orthorhombic PdFe2 intermetallic (space group Fmmm) by PET-OMat-S (machine-learned potential) -> unit cell volume (Z = 4) 158.6 Å³, volume per atom 13.22 Å³
tetragonal calcium zinc oxide (Ca4ZnO5) (space group I4) by HISS -> unit cell volume 258.6 Å³, number of atoms in the cell 20